Calculated properties

At the MS2 level, tetragonal ITeY (P4/nmm, tetragonal) shows a harmonic average of the effective mass of holes over crystal directions of 0.401 m_e.

At the DFT (PBEsol) level, cubic AuBa<sub>2</sub>O<sub>6</sub>Sc (Fm-3m, cubic) (remark: doubtful) shows a harmonic average of the effective mass of holes over crystal directions of 1.215 m_e.

According to DFT-LDA, cubic HgK<sub>2</sub>Te (Fm-3m, cubic) has a harmonic average of the effective mass of holes over crystal directions of 0.549 m_e.

According to optB88-vdW, orthorhombic AlN<sub>4</sub>Sc<sub>2</sub>Y (Pmmm, orthorhombic) has a harmonic average of the effective mass of holes over crystal directions of 0.385 m_e.

According to DFT-LDA, La2Te2HF (P-6m2) has a harmonic average of the effective mass of holes over crystal directions of 0.715 m_e, a G<sub>Hill</sub> of 46.96 GPa, a Hill-averaged Young's modulus of 117.1 GPa, a C<sub>11</sub> of 142.2 GPa and a C<sub>12</sub> of 54.74 GPa.

At the AM05 level, orthorhombic Br<sub>3</sub>ClGeK<sub>2</sub> (Immm, orthorhombic) shows a harmonic average of the effective mass of holes over crystal directions of 0.159 m_e.

According to MGGAC, Nb2MoO8 (Cmm2) (+2% biaxial strain in the (001) plane) has a harmonic average of the effective mass of holes over crystal directions of 2.465 m_e.

According to r2SCAN meta-GGA, tetragonal ClH<sub>4</sub>InNa<sub>2</sub>O<sub>4</sub> (P4/nmm, tetragonal) (remark: doubtful) has a harmonic average of the effective mass of holes over crystal directions of 6.064 m_e.